Computed values

RuCoIr2Si8 (Cmmm) was studied in MACE-MPA-0 (machine-learned potential), where its cell volume V (24 atoms) equals 356.6 Å³ and its volume per atom equals 14.86 Å³.
CuTi2Te4 (C2/m) was studied in vdW-DF-C09, where its unit cell volume equals 330.2 Å³ and its number of atoms in the cell equals 14.
Within PET-OMAD-S (machine-learned potential), In5Ga2AsSb6 (R3m) is found to have a unit cell volume (hexagonal axes, 42 atoms) of 1341 Å³ and a volume per atom of 31.92 Å³.
Within GGA-PBEsol, Fr2K2OCl2 (I4/mmm) is found to have a unit cell volume (14 atoms) of 466.8 Å³.
ZnSc2S4 (Fd-3m) was studied in r²SCAN, where its cell volume V (56 atoms) equals 1155 Å³.
Within r²SCAN, La2S2Se (Immm) is found to have a cell volume V (Z = 2) of 334.2 Å³ and a volume per atom of 33.42 Å³.
BaCa2Mg6Sb6 (P-31m) was studied in r²SCAN, where its cell volume V (15 atoms) equals 449.8 Å³.
Within HSE, K2ThTe3 (C2/m) is found to have a unit cell volume (24 atoms) of 949.0 Å³.
ZnHfF6 (P-31c) was studied in LDA, where its cell volume (Z = 2) equals 190.3 Å³.
SrSnSe2 (Pmc21) was studied in WC, where its unit cell volume equals 229.4 Å³ and its number of formula units Z equals 2.
Na2TaNbO6 (R3) was studied in LDA, where its volume of the unit cell (hexagonal axes) equals 345.8 Å³, its number of formula units Z equals 3 and its volume per atom equals 11.53 Å³.
MgZn5SSe5 (Pm) was studied in GGA-PBEsol, where its unit cell volume (12 atoms) equals 268.6 Å³.
YCuF6 (R-3m) was studied in GGA-PBEsol, where its unit cell volume (hexagonal axes) equals 261.3 Å³ and its number of formula units Z equals 3.
BAl2As3 (I-4m2) was studied in LAK, where its conventional cell volume (12 atoms) equals 243.3 Å³ and its volume per atom equals 20.28 Å³.
Within r²SCAN, Hf2ZrTa3Mn6 (Cmmm) is found to have a cell volume V of 357.6 Å³ and a number of formula units Z of 2.
Within GGA-PBEsol, TiRh4ZnCdAl (P4mm) is found to have a cell volume (Z = 2) of 226.5 Å³.
cubic perovskite SrCrO3 (Pm-3m) was studied in r²SCAN, where its conventional cell volume (Z = 1) equals 55.35 Å³ and its volume per atom equals 11.07 Å³.
Within r²SCAN, LaCuTe2 (P3m1) is found to have a volume of the conventional unit cell (4 atoms) of 123.1 Å³.
Y4SnN3 (P63/mmc) was studied in r²SCAN, where its unit cell volume (16 atoms) equals 282.2 Å³.
Within r²SCAN+rVV10, Ac3Au3As4 (I-43d) is found to have a volume of the conventional unit cell of 1010 Å³ and a number of atoms in the cell of 40.
NbTi3Si2Ge2 (Pm) was studied in GGA-PBEsol, where its unit cell volume (8 atoms) equals 121.8 Å³ and its volume per atom equals 15.23 Å³.
La3Bi5O12 (P-1) was studied in r²SCANh, where its cell volume equals 710.0 Å³ and its number of atoms in the cell equals 40.
NbF3 (niobium trifluoride) (Cmmm) was studied in r²SCAN, where its volume of the unit cell equals 264.5 Å³ and its number of atoms in the cell equals 16.
Within r²SCAN, FeB-type YPt (Pnma) is found to have a cell volume (8 atoms) of 176.6 Å³ and a volume per atom of 22.07 Å³.